| Formula | Space group | Method | Result |
|---|---|---|---|
| ilmenite-type TlSbO$_{3}$ | - | r2SCAN+rVV10 | convex hull distance ΔE$_{hull}$ 0.0 meV/atom; cohesion energy 4.17 eV per atom; crystal density 7.21 g/cm3; E$_{form}$ (SOC) -1.389 eV per atom |
| Ba2CmMoO6 | P-1 | r2SCAN+U | convex hull distance ΔE$_{hull}$ 0.0 meV/atom; crystal density 7.67 g/cm3; net magnetisation 0.00 μB per formula unit; E$_{form}$ (SOC) -2.966 eV per atom |
| Li$_{3}$Co(BO$_{3}$)$_{2}$ | P$\bar{1}$ | r2SCAN+U | convex hull distance ΔE$_{hull}$ 75 meV/atom; crystal density 2.81 g/cm3 |
| RbCa$_{2}$NpBr$_{8}$ | P2/m | r2SCAN+U | convex hull distance ΔE$_{hull}$ 64 meV/atom; crystal density 3.94 g/cm3 |
| K$_{2}$PO$_{2}$N | Cmcm | DFT (r2SCAN) | convex hull distance ΔE$_{hull}$ 19 meV/atom; cohesion energy 4.41 eV per atom; crystal density 2.70 g/cm3 |
| CdPdF$_{4}$ | I4/mcm | DFT (r2SCAN) | convex hull distance ΔE$_{hull}$ 25 meV/atom; cohesion energy 3.38 eV per atom; crystal density 6.24 g/cm3 |
| LaCO | C2/m | DFT (r2SCAN) | convex hull distance ΔE$_{hull}$ 34 meV/atom; cohesion energy 6.92 eV per atom; crystal density 5.34 g/cm3 |
| EuCuSF | P4/nmm | DFT (r2SCAN) | convex hull distance ΔE$_{hull}$ 61 meV/atom; cohesion energy 4.73 eV per atom; crystal density 6.78 g/cm3 |
| In$_{3}$GaF$_{6}$ | Fmmm | DFT (r2SCAN) | convex hull distance ΔE$_{hull}$ 96 meV/atom; cohesion energy 3.72 eV per atom; crystal density 4.94 g/cm3 |
| LiSrC$_{3}$O$_{3}$N$_{3}$ | C2/c | DFT (r2SCAN) | convex hull distance ΔE$_{hull}$ 0.0 meV/atom; cohesion energy 5.77 eV per atom; crystal density 3.05 g/cm3 |
| C17H16ClN2O2P | P-1 | r2SCAN+rVV10 | convex hull distance ΔE$_{hull}$ 205 meV/atom; cohesion energy 5.03 eV per atom; crystal density 1.45 g/cm3 |
| distorted inverse spinel LiCuVO$_{4}$ | - | DFT (r2SCAN) | convex hull distance ΔE$_{hull}$ 5 meV/atom; cohesion energy 5.10 eV per atom; crystal density 4.34 g/cm3 |